* monoclinic SbAsO<sub>4</sub> (P2<sub>1</sub>/m), n-type carriers: HSE06 + spin-orbit coupling Seebeck coefficient at 300 K (doping 1e+18 per cm³) -606 μV/K, Seebeck coefficient at 300 K (doping 1e+19 per cm³) -409 μV/K, Seebeck coefficient at 300 K (doping 1e+20 per cm³) -223 μV/K, Seebeck coefficient at 300 K (doping 1e+21 per cm³) -83 μV/K
* rhombohedral ScIrF<sub>6</sub> (R-3), n-type carriers: r2SCAN + spin-orbit coupling Seebeck coefficient at 300 K (doping 1e+18 per cm³) -738 μV/K, Seebeck coefficient at 300 K (doping 1e+19 per cm³) -540 μV/K, Seebeck coefficient at 300 K (doping 1e+20 per cm³) -341 μV/K, Seebeck coefficient at 300 K (doping 1e+21 per cm³) -145 μV/K
* monoclinic TiO(SO<sub>4</sub>) (C2/c), n-type carriers: r2SCAN + spin-orbit coupling Seebeck coefficient at 300 K (doping 1e+18 per cm³) -746 μV/K, Seebeck coefficient at 300 K (doping 1e+19 per cm³) -548 μV/K, Seebeck coefficient at 300 K (doping 1e+20 per cm³) -350 μV/K, Seebeck coefficient at 300 K (doping 1e+21 per cm³) -152 μV/K
* orthorhombic Ca<sub>2</sub>Al<sub>2</sub>O<sub>5</sub> (Ima2), n-type carriers: r2SCAN + spin-orbit coupling Seebeck coefficient at 300 K (doping 1e+18 per cm³) -402 μV/K, Seebeck coefficient at 300 K (doping 1e+19 per cm³) -211 μV/K, Seebeck coefficient at 300 K (doping 1e+20 per cm³) -68 μV/K